First-principles data

Crystal  Symmetry  Theory  Elastic constant C12 [GPa]  Elastic constant C44 [GPa]  Maximum site-projected spin moment [μB]  Poisson's ratio (Voigt–Reuss–Hill average)
CuRuFeAl  F-43m, no. 216  DFT (PBEsol)  186.7  134.1  2.341  0.392